Calculated properties

ordered Rb₁.₅Na₀.₅Te [Pmn2₁, no. 31], carriers: holes; HSE06 hybrid DFT; smallest principal hole effective mass in HSE06 without spin-orbit coupling: 3.50 m_0; HSE06 hole effective mass along the heaviest direction without SOC: 11.55 m_0; assured hole DOS mass m_dh calculated with the HSE06 hybrid functional neglecting spin–orbit coupling: 6.27 m_0; valence band complexity factor N_v*K* from HSE06 without spin-orbit coupling: 1.5; assured hole Fermi surface complexity factor (HSE06, without SOC): 1.5; non-SOC HSE06 minimum direct energy separation between VB and VB−1 near the valence band top: 0.00 eV